Computed values

We ran MACE-MPA-0 (machine-learned potential) on TiNiSi2 in Pmn21 and found that its volume of the conventional unit cell is 103.0 Å³ and its number of atoms in the cell is 8.
When scandium rhodium silicide (Sc2Rh5Si3) in Cmc21 is calculated with r²SCAN, the volume of the conventional unit cell (40 atoms) is 588.0 Å³ and the volume per atom is 14.70 Å³.